First-principles data

Ce3Sn (space group Pm-3m) by r2SCAN meta-GGA → states at Fermi level with spin-orbit coupling 1.51 per eV per atom
TaNi2Rh (space group Amm2) by r2SCAN meta-GGA → states at Fermi level with spin-orbit coupling 0.30 per eV per atom, cohesive energy with spin-orbit coupling 5.92 eV/atom
Ta$_{2}$Fe$_{3}$Ru (space group P6$_{3}$/mmc, hexagonal) by r2SCAN meta-GGA → states at Fermi level with spin-orbit coupling 0.94 per eV per atom, cohesive energy with spin-orbit coupling 5.96 eV/atom
Pd$_{14}$SbAs (space group Amm2, orthorhombic) by r2SCAN meta-GGA → states at Fermi level with spin-orbit coupling 0.82 per eV per atom